Calculated properties

When W on the Mo site (WMo) in ordered W0.5Mo0.5S2 in P-6m2 (at the chemical potential limit most favorable to the defect) is calculated with r²SCAN+rVV10 with HSE06 band edges, the formation energy ΔEf with the Fermi level at the center of the bandgap is 0.03 eV.
We ran r²SCAN with HSE06 band edges on Sr incorporated on the Ag sublattice (SrAg) in cubic silver(I) oxide in Pn-3m (chemical potential limit: equilibrium with host decomposition phases) (remark: further charges may be stable) and found that its formation energy ΔEf with the Fermi level at the center of the bandgap is 1.34 eV.
When Si on the P site (SiP) in defect zinc-blende Si3P4 (at the chemical potential limit most favorable to the defect) is calculated with r²SCAN with HSE06 band edges, the formation energy ΔEf with the Fermi level at the center of the bandgap is 1.32 eV.
We ran r²SCAN with HSE06 band edges on the P vacancy (VP) in marcasite-type iron diphosphide in Pnnm (at the chemical potential limit most favorable to the defect) and found that its formation energy ΔEf with the Fermi level at the center of the bandgap is 2.99 eV.